DFT results

Q: What does WC give for Y2Co2RhGe (space group C2/m) (remark: doubtful: it includes the strain energy of another functional's geometry)?
A: The Y2Rh3Ge–Y2Co3Ge mixing energy (R-3m endmembers as reference) is -0.584 meV per atom.